First-principles data

Crystal & Symmetry & Theory & Result \\
\hline
tetragonal Y$_2$Ag$_5$Si$_2$ & P4/mmm & vdW-DF3-opt1 & unit cell volume 170.9 Å³; number of formula units Z 1; volume per atom 18.99 Å³ \\
cubic ordered Ge$_{2.5}$Si$_{0.5}$N$_4$ & F$\bar{4}$3m & PET-MAD-S 1.6+D3(BJ) (machine-learned potential) & volume of the conventional unit cell 531.6 Å³; number of atoms in the cell 56 \\
froodite (Bi$_2$Pd) & - & PBE & conventional cell volume 314.2 Å³; number of atoms in the cell 12 \\
monoclinic Pb$_3$Sn$_2$HgSe$_6$ & C2/m & HSE06 & unit cell volume 673.6 Å³; number of formula units Z 2 \\